DFT results

crystal; space group; system; theory; remark; result
rhombohedral Sr₄HfO₆; R3̄c, #167; Li interstitial; the study of a defect (r2SCAN, against HSE06's band edges, with one trapped carrier's self-interaction removed); -; "E_form (mid-gap Fermi level, growth conditions favoring the defect) 0.17 eV; interstitial E_f at E_F = E_g/2 (elemental chemical potential) 0.17 eV"
trigonal KLiNb₂Se₄; P3̄m1, #164; -; r2SCAN+rVV10; -; V/N 20.2 A^3/atom
tetragonal Pr₄Bi₂O; I4/mmm, #139; -; r2SCAN+rVV10; 4f moments left out; total magnetic moment per atom 0.00 Bohr magnetons per atom
sanbornite (barium disilicate); -; O-site vacancy, site 8d at 0.09 0.04 0.76, in the growth that favours it most; r2SCAN with HSE06 band edges; further charges may be stable; "formation energy E_f of the defect with charge +2 for a Fermi level at the top of the valence band -5.68 eV; formation energy E_f of the defect with charge +1 for a Fermi level at the top of the valence band -1.92 eV; formation energy E_f of the defect with charge 0 for a Fermi level at the top of the valence band 1.03 eV"
AlGaN₂ (0001̄)–Sc₃Si₅ interface; -; -; r2SCAN with HSE06 band edges; this method failed its lab check; "E_c − E_F at the interface 2.16 eV; E_F − E_v at the interface 2.02 eV"
hexagonal Cr₃TeSe₂(202̄1) surface; P6₃/mmc, #194; -; r2SCAN+rVV10; -; surface energy σ 0.73 J/m2
monoclinic Ba₂PdP; P2₁/m, #11; -; r2SCAN+rVV10; -; N(E_F) 0.68 per eV per atom
Li4CaIn8; I4/mmm; -; DFT-r2SCAN; -; "hyperbolic bandwidth 0.00 eV; interband ε_2 averaged over 800–2500 nm 59"